crystal; symmetry; method; CIE L*; CIELAB a*; CIELAB b*; metric chroma C*ab
ScMgGaSn; Pmmm; r2SCAN; 84; -2; 5; 5